r²SCAN predicts that Li₄MgZn₁₂Al₁₂ [I4̄3m] has a total spin moment of 0.00 μB/formula unit.
r2SCAN+rVV10 gives Ho2PoS2 [Immm] (remark: 4f moments left out) a total spin moment of 0.00 μB/formula unit.
GGA-PBEsol gives PuZn₂ [Fd3̄m] (remark: other calculations of this phase find no net moment) a total spin moment of 5.38 μB/formula unit.
r2SCAN+rVV10 predicts that Ca2SnBr6 [R-3m] has a total spin moment of 0.00 μB/formula unit.
r2SCAN+rVV10 predicts that Li₂OsO₄ [P1̄] has a total spin moment of 0.00 μB/formula unit.
r²SCAN predicts that Zn₃₂SiTe₃₁ [P4̄m2] (remark: the magnetic order is undecided) has a total spin moment of 0.00 μB/formula unit.
HSE gives MnGeF₆ [P1̄] a total spin moment of 0.00 μB/formula unit.
r2SCAN+rVV10 predicts that Na₂AgTaS₄ [I4̄] has a total spin moment of 0.00 μB/formula unit.